crystal & symmetry & system & theory & result \\
\hline
BiMg$_2$BaAs & C2/m & - & PET-OMAD-S (machine-learned potential) & mean linear thermal expansion coefficient at 300 K 15.93 10⁻⁶/K; mean Grüneisen parameter at 300 K 1.394; heat capacity at constant pressure at 300 K 121.65 J/(mol K); entropy at 298.15 K 197.55 J/(mol K) \\
Hf$_2$CsN$_3$ & P$\bar{3}$m1 & - & PBEsol, harmonic & ratio of the lowest phonon gap's upper edge to its lower (1 if there is no gap) by PBEsol 1; zero-point energy by PBEsol 56.8 meV per atom; vibrational entropy at 298 K by PBEsol 148.2 J/(mol K); harmonic heat capacity at 298 K by PBEsol 120.6 J/(mol K) \\
GeOs$_2$Se$_2$S & P2$_1$ & element: Ge & a learned potential, harmonic, on a structure that the potential relaxed and DFT didn't & ratio of the lowest phonon gap's upper edge to its lower (1 if there is no gap) by a learned potential 1.1; zero-point energy by a learned potential 41.1 meV per atom; vibrational entropy at 298 K by a learned potential 160.2 J/(mol K); mean frequency of Ge's vibrations by a learned potential 213 cm⁻¹; root-mean-square displacement of Ge along one axis at 298 K by a learned potential 0.061 Å \\
BaNaSi$_2$O$_6$ & Fm$\bar{3}$m & - & r²SCAN, harmonic & ratio of the lowest phonon gap's upper edge to its lower (1 if there is no gap) by r2SCAN 1.08; zero-point energy by r2SCAN 65.0 meV per atom; vibrational entropy at 298 K by r2SCAN 176 J/(mol K) \\